Within PET-OMAD-S (machine-learned potential), Rh<sub>2</sub>LaSi<sub>2</sub>N (I4/mmm) ((100) plane strained biaxially by +3%) is found to have a wavenumber of the lowest-lying optical phonon at the Brillouin zone centre (negative if imaginary) of 69.80 cm^-1.
Within PBEsol, a cadmium-on-ruthenium substitution (Cd<sub>Ru</sub>) in CsCl-type AlRu (1-in-16 replacement) is found to have a N(E) within ~0.4 eV of E<sub>F</sub> of 0.696 states/eV per atom.